| Compound | Symmetry | Case | Functional | Remark | Result |
|---|---|---|---|---|---|
| ordered Ga0.25Al0.75As0.5P0.5 | #6 | neutral V_Ga defect, 32-atom cell | PBEsol | doubtful: the moment doesn't fit the electron count, so bands are partly filled on this k-mesh | total magnetic moment per cell 1.887 μ_B; maximum spin magnetic moment on a single atom 0.163 μ_B |
| Ba2Sr5Bi3P2 | I4/mmm | - | r2SCAN+rVV10 | - | PDOS(EF) of barium 5d orbitals per eV per atom of Ba 0.14; PDOS(EF) of strontium 4d orbitals per eV per atom of Sr 0.12; PDOS(EF) of bismuth 6s orbitals per eV per atom of Bi 0.003; PDOS(EF) of bismuth 6p orbitals per eV per atom of Bi 0.82; PDOS(EF) of phosphorus 3p orbitals per eV per atom of P 0.39 |
| Ag4RhCu | #97 | on the lattice of Mg4RhCu | AM05 | - | average DOS within approximately ±0.2 eV of the Fermi level 0.465 states/eV per atom |
| SrBi2O4(100)/ZnTe(110) interface | - | - | r2SCAN+rVV10 | - | separation work 0.322 J/m²; shortest nearest-neighbour distance across the interface 2.05 angstrom; dipole potential step across the interface -2.05 eV |
| Bi2Sn3Se6 | #166 | - | r2SCAN+rVV10 | - | average volume per atom 27.9 A^3/atom |
| alpha-quartz silica | #154 | Na_i-Hf_Si pair | HSE06 | - | pair binding energy (Hf_Si^{×} + Na_i^{•} → (Hf_Si-Na_i)^{•}, positive means attraction) 0.21 eV |
| Ga3UI7 | #8 | - | r2SCAN+U | - | convex hull distance ΔE_hull 146 meV per atom; mass density 4.61 g/cm³ |
| Ce2CuO4 | #139 | - | MACE-MPA-0 (machine-learned potential) | - | Voigt–Reuss–Hill shear modulus 55.51 GPa; VRH Young's modulus 147.2 GPa; elastic stiffness c11 245.4 GPa; elastic stiffness c12 147.4 GPa; elastic stiffness c13 72.78 GPa; elastic stiffness c33 210.6 GPa |
| K2LiAlP2 | #72 | Si_Al defect, in the growth that favours it most | r2SCAN with HSE06 band edges | - | ΔHf (EF = E_VBM + Eg/2) 0.33 eV |
| VMo2O6 | #136 | - | r2SCAN+U | - | Fermi-level density of states 0.20 per eV per atom |
| fluorite-type CoSi2 | Fm-3m | dilute Mn solute | r2SCAN | it replaces Co | enthalpy of solution at saturation 0.88 eV; volume change 4.5 Å³ per solute atom; impurity moment μ_imp 1.8 μ_B |
| Ta2Nb4Si5 | Ibam | - | r2SCAN | - | Ta 5d electron count per atom (filled states) 4.2; normalized first moment of the occupied Ta 5d projected density of states about EF -3.16 eV; Nb 4d electron count per atom (filled states) 4.4; normalized first moment of the occupied Nb 4d projected density of states about EF -2.67 eV; Si 3p electron count per atom (filled states) 2.8; normalized first moment of the occupied Si 3p projected density of states about EF -3.95 eV |
| strontium hexahydroxocuprate(II) | #14 | - | r2SCAN | - | convex hull distance ΔE_hull 0.0 meV per atom; cohesion energy 4.22 eV/atom; mass density 3.98 g/cm³ |
| (321) Mg2Au surface | #140 | - | r2SCAN | - | specific surface energy 0.93 J/m² |
| ScSn2 | #141 | - | r2SCAN | - | width of the energy range where the principal components of Re ε differ in sign 0.00 eV; interband ε2 averaged over 800–2500 nm 51 |
| La2AsS | #166 | - | r2SCAN+rVV10 | - | As quadrupolar coupling constant CQ (absolute value) 9.19 MHz; highest As NQR frequency 4.60 MHz; Vzz at the S nucleus -0.81 ×10²¹ V/m²; η of the EFG at S 0.00; S quadrupolar coupling constant CQ (absolute value) 1.36 MHz; highest S NQR frequency 0.679 MHz |
| HfTaF6 | #225 | on the lattice of HfVF6 | HSE06 | doubtful: a missing or small moment may come from starting with too little spin, or none | lowest optical phonon frequency at Γ (imaginary shown as negative) -1083 cm⁻¹ |
| Ti2VCoIr2Al2 | #115 | - | r2SCAN | - | second-order elastic constant C11 371 GPa; second-order elastic constant C12 85.8 GPa; second-order elastic constant C13 144 GPa; second-order elastic constant C33 313 GPa; second-order elastic constant C44 141 GPa; second-order elastic constant C66 84.0 GPa |
| BiSbTe3 | #160 | free-standing 2D crystal, 3 layers | PET-OMat-S+D3(BJ) (machine-learned potential) | - | cleaving energy 0.40 J/m² |
| hafnium disulfide | #166 | free-standing 2D crystal, 2 layers | r2SCAN+D3(BJ) | - | cleaving energy 0.34 J/m² |
| ordered CdTe0.75Se0.25 | #215 | V_Te defect | HSE06 | further charges may be stable | (2+/0) level relative to the valence band maximum 1.06 eV; (2+/0) level's depth below the conduction band minimum 0.38 eV |
| CeTc4P2 | #65 | - | r2SCAN | - | PDOS(EF) of cerium 5d orbitals per eV per atom of Ce 0.21; PDOS(EF) of cerium 4f orbitals per eV per atom of Ce 3.16; PDOS(EF) of technetium 4d orbitals per eV per atom of Tc 0.44; PDOS(EF) of phosphorus 3p orbitals per eV per atom of P 0.059 |
| Ba4CuInS6 | #14 | - | r2SCAN+rVV10 | - | Ba 5p electron count per atom (filled states) 6.0; Ba 5p-band center vs. VBM (occupied states) -12.68 eV; Cu 3d electron count per atom (filled states) 9.8; Cu 3d-band center vs. VBM (occupied states) -1.45 eV; In 5s electron count per atom (filled states) 1.0; In 5s-band center vs. VBM (occupied states) -7.29 eV |
| Ti3C | #164 | - | PBEsol | - | mass density 4.69 g/cm³; E_hull (compound itself excluded from the hull) 59 meV per atom; DOS at EF 0.73 per eV per atom |
| Y2Fe2Al2C | C2/m | - | r2SCAN | - | PDOS(EF) of yttrium 4d orbitals per eV per atom of Y 0.46; PDOS(EF) of iron 3d orbitals per eV per atom of Fe 0.52; PDOS(EF) of aluminum 3p orbitals per eV per atom of Al 0.29; PDOS(EF) of carbon 2p orbitals per eV per atom of C 0.12 |
| orthorhombic dicobalt silicide | - | - | rVV10 | - | net spin moment 0.20 μB/atom |
| Bi2GeO5 | #36 | V_Ge defect | r2SCAN with HSE06 band edges | - | number of unpaired electrons in the +3 charge state 1; number of unpaired electrons in the +2 charge state 0.00; number of unpaired electrons in the 0 charge state 2; number of unpaired electrons in the -4 charge state 0.00 |
| Ti6Ni16Ge7 | #225 | - | r2SCAN | - | average Bader volume per Ti atom 11.1 Å3; average Bader volume per Ni atom 12.5 Å3; average Bader volume per Ge atom 13.3 Å3 |
| LaCoSi3 | #107 | - | r2SCAN | - | wavelength at the reflectance minimum 390 nm; reflectance R(λ_dip) 47 % |
| NbFeP2 | Pnma | - | r2SCAN | - | Fermi-level density of states 0.45 per eV per atom |
| Fe8Co3Cu | P4/mmm | (201) surface | r2SCAN | - | specific surface energy 2.64 J/m² |
| TlCdClF2 | #99 | - | HSE06 | - | calculated band-gap energy 3.66 eV |